Calculated properties

Formula, Symmetry, Functional, Nearest neighbours (Fe–F) [Å], Nearest neighbours (Ni–F) [Å], Nearest neighbours (Ag–F) [Å]
trigonal AgNiFeF6, "P-31c, no. 163", r2SCAN+U, 1.95, 2.01, 2.45